| Formula | Theory | Remark | Work of separation [J/m2] |
|---|---|---|---|
| Au(111) deposited on BaSiN2(010) | r2SCAN+rVV10 | this method failed a lab check: work of separation | 0.91 |